amorphous In19Ge13Se68 by r2SCAN+rVV10 (remark: a learned potential made the glass) → mass density 4.862 g/cm³, modulus of elasticity 24.796 GPa, mean coordination number 3.050, average nearest-neighbor bond length 2.555 Å, E_form -0.342 eV per atom
tetragonal CaMgAu in I4/mmm by r2SCAN → Fermi-level density of states g(EF) in the presence of SOC 0.46 per eV per atom
Ca2MgPt2 in Immm by r2SCAN → elastic modulus c44 24.7 GPa, elastic modulus c55 35.1 GPa, elastic modulus c66 36.0 GPa
rhombohedral Cs3Sc3TiS8 in R-3m by r2SCAN+rVV10 → Ti–S nearest-neighbor distance 2.48 Å, Sc–S nearest-neighbor distance 2.57 Å, Cs–S nearest-neighbor distance 3.40 Å